Simulation summary

Within r2SCAN shifted to the HSE06 gap, Dy3ONS2 in No. 12 is found to have a refractive index at 589 nm (at 38° from a) of 2.40, a refractive index at 589 nm (at 48° from c) of 2.42 and a refractive index at 589 nm (along b) of 2.45. Within r2SCAN+U+rVV10, MnCo5MgO12 in No. 1 is found to have an energy above hull of 130 meV/atom and a density of 5.01 g/cm³. Within r2SCAN+U, the (10-14) surface of La3Cu2InO9 in P-3c1 is found to have a surface energy of 1.06 J/m2. Within r²SCAN, PdFeCaAs2 in No. 119 is found to have a nearest neighbours (Fe–As) of 2.47 Å, a nearest neighbours (Pd–As) of 2.47 Å and a nearest neighbours (Ca–As) of 3.24 Å.